First-principles data

Formula & Space group & Method & Volume of the conventional unit cell [Å³] & Number of formula units Z \\
\hline
GaCo₂Nb & I4/mmm, tetragonal & MACE-MPA-0 (machine-learned potential) & 104.6 & 2 \\